Calculated properties

Ag2Cd2Cl7Rb in I4/mmm, no. 139 was studied in r2SCAN+rVV10, where its formation enthalpy equals -1.3 eV atom⁻¹.
Within PBEsol, AsPd2Te in P-6m2, no. 187 is found to have a formation enthalpy of -0.3 eV atom⁻¹.
Ba5Bi3 in P63/mcm, no. 193 was studied in r2SCAN+rVV10, where its lattice vibrational free energy at 50 K equals 9 meV per atom, its lattice vibrational free energy at 100 K equals -2 meV per atom, its lattice vibrational free energy at 200 K equals -42 meV per atom, its lattice vibrational free energy at 298 K equals -93 meV per atom, its lattice vibrational free energy at 600 K equals -297 meV per atom and its lattice vibrational free energy at 1000 K equals -628 meV per atom.
AmK3O8P2 in P21/m, no. 11 was studied in r²SCAN, where its formation enthalpy equals -2.7 eV atom⁻¹.
C10H10Cl2N2 in P-1, no. 2 was studied in HSE06, where its computed minimum direct band gap equals 4.58 eV and its computed E_g^SOC equals 4.53 eV.
Within r²SCAN, Ba2BiRh4Sb3 in P-4m2, no. 115 is found to have a CIELAB lightness L* of 74, a CIELAB a* of -2, a CIELAB b* (+ yellow, − blue) of 12 and a C* (CIELAB color) of 12.
Within r2SCAN+rVV10, melt-quenched amorphous Si24S76 (at.%) (remark: a learned potential made the glass) is found to have a mass density ρ_m of 1.868 g/cm³, an E of 10.641 GPa, a mean coordination of 2.480, an avg. bond length of 2.120 Å and an energy of formation ΔE_f of -0.447 eV atom⁻¹.
Within r2SCAN+U+rVV10 shifted to the HSE06 gap, Br9Ge2MnRb3 in P-3m1, no. 164 is found to have a long-wavelength limit of the optical refractive index n_∞ of 2.20, an ε_inf of 4.85, a refractive index n (λ = 589 nm) of 2.44, a long-wavelength Δn of 0.001, a birefringence at 589 nm of 0.018 and an E_onset (direct absorption, α = 1/μm) of 2.56 eV.
MnPt6W in P4/mmm, no. 123 was studied in r²SCAN, where its density of states at the Fermi level with spin-orbit coupling equals 0.45 per eV per atom and its cohesion energy calculated with SO coupling equals 5.59 eV atom⁻¹.
Within r²SCAN, Fe3IrPt6 in P21/m is found to have a density of states at the Fermi level with spin-orbit coupling of 0.73 per eV per atom and a cohesion energy calculated with SO coupling of 5.29 eV atom⁻¹.
Cl6InNa3 in R3, no. 146 was studied in DD-r2SCANH, where its computed E_g^dir equals 7.286 eV.
CaPb2Se4Sn in P2/m, no. 10 was studied in r2SCAN+rVV10, where its average volume of calcium atoms by Bader partitioning equals 14.2 Å^3, its average volume of lead atoms by Bader partitioning equals 25.5 Å^3, its average volume of tin atoms by Bader partitioning equals 23.4 Å^3 and its average volume of selenium atoms by Bader partitioning equals 33.3 Å^3.
AlGaMgTe4 in I-4, no. 82 was studied in r2SCAN+rVV10, where its ratio of bulk to shear moduli (K/G) equals 1.85, its longitudinal speed of sound equals 3.44 km s⁻¹, its transverse sound velocity equals 1.93 km s⁻¹, its average speed of sound equals 2.14 km s⁻¹, its T_D equals 201 K and its minimum lattice thermal conductivity equals 0.40 W/m-K.
Within r²SCAN, Ga2S4Sb in P4/nnc, no. 126 is found to have a formation enthalpy of -0.7 eV atom⁻¹.
Pd15Y4Zr in P4/mmm, no. 123 was studied in r²SCAN, where its number of 4d electrons per yttrium atom in filled states equals 2.0, its yttrium 4d band centre (filled states only, Fermi level at zero) equals -2.80 eV, its number of 4d electrons per zirconium atom in filled states equals 2.7, its zirconium 4d band centre (filled states only, Fermi level at zero) equals -3.09 eV, its number of 4d electrons per palladium atom in filled states equals 9.3 and its palladium 4d band centre (filled states only, Fermi level at zero) equals -2.70 eV.
GeMgY in Pnma, no. 62 was studied in r²SCAN, where its average volume of yttrium atoms by Bader partitioning equals 18.1 Å^3, its average volume of magnesium atoms by Bader partitioning equals 7.5 Å^3 and its average volume of germanium atoms by Bader partitioning equals 40.5 Å^3.
HgK2O8S2 in R-3m, no. 166 was studied in r²SCAN, where its in-plane electron effective mass m*_ab equals 0.44 mₑ and its conduction-band effective mass along c equals 1.4 mₑ.
Within HSE06, CrO6WZn2 in P21/c, no. 14 is found to have a max abs(m) in Cr atomic spheres of 2.52 μB and a max abs(m) in W atomic spheres of 0.44 μB.
Within HSE06+SOC, Hg0.6875Mg0.3125Te/MgTe on CdTe(110) is found to have a conduction-band offset (MgTe minus Hg0.6875Mg0.3125Te) of 1.56 eV, a valence-band offset (Hg0.6875Mg0.3125Te minus MgTe) of 0.813 eV, a computed energy gap of Hg0.6875Mg0.3125Te of 0.521 eV and a computed energy gap of MgTe of 2.89 eV.
O vacancy in ilmenite-type TiSnO3 in R-3 was studied in r2SCAN+rVV10 with HSE06 band edges (remark: further charges may be stable), where its zero-phonon line for hole capture in charge state 0 equals 0.95 eV, its structural relaxation energy after a defect of charge 0 captures a hole equals 0.58 eV, its mean energy of the phonons coupled to hole capture by a centre of charge 0 equals 52 meV, its lower bound on the HR factor for hole capture at charge 0 equals 11.2 and its ΔE_b (classical, nonradiative hole capture, q = 0) equals 0.06 eV.
Within r2SCAN+rVV10 shifted to the HSE06 gap, BaCa2S4Sr in Imma, no. 74 is found to have a refractive index n_a at 589 nm of 2.21, a refractive index along the b axis at 589 nm of 2.22 and a refractive index along the c axis at 589 nm of 2.21.
BiCoZr in F-43m, no. 216 was studied in r²SCAN, where its 1D u_rms(Zr) at 0 K equals 0.035 Å, its 1D u_rms(Co) at 0 K equals 0.039 Å and its 1D u_rms(Bi) at 0 K equals 0.029 Å.
Within r²SCAN, ScInGa2 in P4/mmm is found to have a CIELAB lightness L* of 88, a CIELAB a* of -2, a CIELAB b* (+ yellow, − blue) of 4 and a C* (CIELAB color) of 4.
ZrCuGeAs in P4/nmm was studied in r²SCAN, where its elastic constant C11 equals 243 GPa, its elastic constant C12 equals 74.5 GPa, its elastic constant C13 equals 81.5 GPa, its elastic constant C33 equals 184 GPa, its elastic constant C44 equals 74.7 GPa and its elastic constant C66 equals 98.6 GPa.